Calculated properties

[diffusion Monte Carlo on cohesion (with LDA's fixed nodes)] BClN2Sr2 in Pnma: cohesive energy by diffusion Monte Carlo = 5.14 eV per atom
[diffusion Monte Carlo on cohesion (with LDA's fixed nodes)] Mg2Na3S6Sb in C2/m: cohesive energy by diffusion Monte Carlo = 3.45 eV per atom